Simulation summary

Within PBE, Pd3Ti (L12) at Ti richness 0.5 is found to have a mean surface energy of 1.45 J/m² and a mean surface stress of 1.07 N/m.